Computed values

At the DFT-r2SCAN level, SnZnCu [F-43m, #216] shows an interband imaginary permittivity ε″ at 3 eV of 12 and an interband imaginary permittivity ε″ at 5 eV of 4.9.
At the DFT-r2SCAN level, GaZn3Hf4 [Pmmm, #47] shows an interband imaginary permittivity ε″ at 3 eV of 14 and an interband imaginary permittivity ε″ at 5 eV of 7.7.
At the DFT-r2SCAN level, LaPdAu4 [F-43m] shows an interband imaginary permittivity ε″ at 0.5 eV of 53, an interband imaginary permittivity ε″ at 0.75 eV of 37, an interband imaginary permittivity ε″ at 1 eV of 30, an interband imaginary permittivity ε″ at 1.25 eV of 27, an interband imaginary permittivity ε″ at 1.5 eV of 24 and an interband imaginary permittivity ε″ at 2 eV of 16.
At the DFT-r2SCAN level, ZnNi8Si2 [C2/m, #12] shows an interband imaginary permittivity ε″ at 0.5 eV of 88, an interband imaginary permittivity ε″ at 0.75 eV of 53, an interband imaginary permittivity ε″ at 1 eV of 38, an interband imaginary permittivity ε″ at 1.25 eV of 30, an interband imaginary permittivity ε″ at 1.5 eV of 24 and an interband imaginary permittivity ε″ at 2 eV of 16.
According to DFT-r2SCAN, CuLaAs [P6_3/mmc, #194] has an interband imaginary permittivity ε″ at 0.5 eV of 8.3, an interband imaginary permittivity ε″ at 0.75 eV of 4.4, an interband imaginary permittivity ε″ at 1 eV of 2.3, an interband imaginary permittivity ε″ at 1.25 eV of 5.0, an interband imaginary permittivity ε″ at 1.5 eV of 12 and an interband imaginary permittivity ε″ at 2 eV of 16.
At the DFT-r2SCAN level, RuTa2B2 [P4/mbm, #127] shows an interband imaginary permittivity ε″ at 0.5 eV of 50, an interband imaginary permittivity ε″ at 0.75 eV of 48, an interband imaginary permittivity ε″ at 1 eV of 41, an interband imaginary permittivity ε″ at 1.25 eV of 29, an interband imaginary permittivity ε″ at 1.5 eV of 32 and an interband imaginary permittivity ε″ at 2 eV of 21.
According to DFT-r2SCAN, ZnPdHf2 [P4/mmm, #123] has an interband imaginary permittivity ε″ at 3 eV of 11 and an interband imaginary permittivity ε″ at 5 eV of 9.3.
According to DFT-r2SCAN, Hf2Pd3Zn2 [C2/m] has an interband imaginary permittivity ε″ at 3 eV of 8.2 and an interband imaginary permittivity ε″ at 5 eV of 14.
According to DFT-r2SCAN, sillenite-type AlBi12O20 has an interband imaginary permittivity ε″ at 3 eV of 0.15 and an interband imaginary permittivity ε″ at 5 eV of 7.6.
According to DFT-r2SCAN, GaCuRu2Sc4 [R-3m, #166] has an interband imaginary permittivity ε″ at 3 eV of 11 and an interband imaginary permittivity ε″ at 5 eV of 11.
At the DFT-r2SCAN level, NiHf3 [Cmcm, #63] shows an interband imaginary permittivity ε″ at 3 eV of 16 and an interband imaginary permittivity ε″ at 5 eV of 8.2.
At the DFT-r2SCAN level, PdCuSe [C2/m, #12] shows an interband imaginary permittivity ε″ at 3 eV of 9.0 and an interband imaginary permittivity ε″ at 5 eV of 5.9.